Simulation summary

We ran r2SCAN meta-GGA on Li2SbPO2F6 in P1, no. 1 and found that its ΔEf is -2.67 eV per atom.
We ran r2SCAN meta-GGA on Ti8C3N2 in R-3m and found that its ΔEf is -1.18 eV per atom.